According to HSE06, Ca3WO6 in R-3 has a unit cell volume (hexagonal axes, Z = 6) of 833.4 Å³. According to r2SCAN, Zr5NbFe4 in P4/mmm has a unit cell volume of 170.9 Å³ and a number of formula units Z of 1. At the PET-MAD-S 1.6 (machine-learned potential) level, ordered Ge1.5Si1.5N4 in Pm shows a unit cell volume of 158.3 Å³ and a number of atoms in the cell of 14. According to SevenNet-l3i5 (machine-learned potential), Cu2HgSiO4 in P-3m1 has a unit cell volume (8 atoms) of 100.1 Å³. According to PBEsol+D3(BJ), Lu3Te2SeH3 in R32 has a unit cell volume (hexagonal axes) of 433.2 Å³ and a number of formula units Z of 3. According to r2SCAN, LiBa4Bi3O11 in Amm2 has a unit cell volume of 651.7 Å³ and a number of atoms in the cell of 38. At the r2SCAN level, CuTiS2 in R3m shows a unit cell volume (hexagonal axes) of 195.7 Å³ and a number of formula units Z of 3. According to PW91, InTe2 in P-3m1 has a unit cell volume (3 atoms) of 94.59 Å³. According to r²SCAN+rVV10, NbSeF2 in R32 has a unit cell volume (hexagonal axes) of 1436 Å³ and a number of atoms in the cell of 72. At the r²SCAN+D3(BJ)-ATM level, MgZrPd2 in Fm-3m shows a unit cell volume of 274.3 Å³ and a number of formula units Z of 4. At the rVV10 level, TiWSSe3 in P3m1 shows a unit cell volume of 126.6 Å³ and a number of formula units Z of 1. According to PET-OMat-S (machine-learned potential), NiRu4 in I4/mmm has a unit cell volume (10 atoms) of 133.0 Å³ and a volume per atom of 13.30 Å³. At the r²SCAN+rVV10 level, BaCuSeF in P4/nmm shows a unit cell volume (Z = 2) of 160.4 Å³. According to PBE, NaAg2 in Fd-3m has a unit cell volume (Z = 8) of 515.3 Å³. According to PBEsol, ordered Cd0.5Zn0.5Te in R-3m has a unit cell volume (hexagonal axes) of 297.9 Å³ and a number of atoms in the cell of 12. At the PET-OMat (a learned potential that was trained on PBE), at its own relaxed structure and not DFT's level, hexagonal VSi2 shows a unit cell volume of 115.3 Å³ and a number of atoms in the cell of 9.